{"formula": "InAsTe3", "sg": "P2_1/m", "xc": "r2SCAN+rVV10", "mean Bader charge (In) [e]": 0.87, "mean Bader charge (As) [e]": 0.20, "mean Bader charge (Te) [e]": -0.36}
{"formula": "TaRuGa", "sg": "P-62m", "xc": "r²SCAN", "mean Bader charge (Ta) [e]": 1.24, "mean Bader charge (Ru) [e]": -1.24, "mean Bader charge (Ga) [e]": 0.00}
{"formula": "Zr3RuO", "sg": "Cmcm", "xc": "r²SCAN", "mean Bader charge (Zr) [e]": 1.32, "mean Bader charge (Ru) [e]": -2.44, "mean Bader charge (O) [e]": -1.50}
{"formula": "Pr2Rh3Si", "sg": "R-3m", "xc": "r²SCAN", "mean Bader charge (Pr) [e]": 1.38, "mean Bader charge (Rh) [e]": -0.91, "mean Bader charge (Si) [e]": -0.05}
{"formula": "Y2ZnAl3", "sg": "Fmmm", "xc": "r²SCAN", "mean Bader charge (Y) [e]": 1.49, "mean Bader charge (Zn) [e]": -1.42, "mean Bader charge (Al) [e]": -0.52}
{"formula": "LiCuMgF6", "sg": "P42nm", "xc": "r²SCAN", "mean Bader charge (Li) [e]": 0.92, "mean Bader charge (Cu) [e]": 1.78, "mean Bader charge (Mg) [e]": 1.80, "mean Bader charge (F) [e]": -0.75}
{"formula": "SbI2Cl", "sg": "Imm2", "xc": "r2SCAN+rVV10", "mean Bader charge (Sb) [e]": 1.26, "mean Bader charge (I) [e]": -0.34, "mean Bader charge (Cl) [e]": -0.59}
{"formula": "PdZnInGa", "sg": "I4mm", "xc": "r²SCAN", "mean Bader charge (Pd) [e]": -0.62, "mean Bader charge (Zn) [e]": 0.21, "mean Bader charge (In) [e]": 0.06, "mean Bader charge (Ga) [e]": 0.35}